First-principles data

Formula & Symmetry & Functional & Result \\
\hline
CoIrMnSn & F-43m, cubic & MVS & density of states within about 0.2 eV of the Fermi level 0.303 states/eV per atom; mean Fermi velocity 6.278 10⁵ m/s; spin polarisation near the Fermi level 36.45 %; largest spin moment on one atom 3.633 μB \\
BIn4NSb4 & R3m, rhombohedral & DFT-PBEsol & density of states within about 0.2 eV of the Fermi level 0.232 states/eV per atom \\
ordered Zr0.5Ti0.5Sb & P2_1, monoclinic & MS-PBEl & density of states within about 0.2 eV of the Fermi level 0.477 states/eV per atom \\
CaInNY2 & P4/mmm, tetragonal & DFT-HSE06 & density of states within about 0.2 eV of the Fermi level 0.090 states/eV per atom; shear modulus (Hill average) 67.00 GPa; Young's modulus (Hill average) 157.1 GPa; elastic constant C11 167.8 GPa; elastic constant C12 51.43 GPa; elastic constant C13 34.53 GPa \\